At the r²SCAN level, tetragonal Be2PdS3 in P4_2/mmc shows a magnetic moment per formula unit of 0.00 μB.
At the WC level, Sr3VMoO7 in I4mm (remark: another spin order may be lower) shows a magnetic moment per formula unit of 0.55 μB.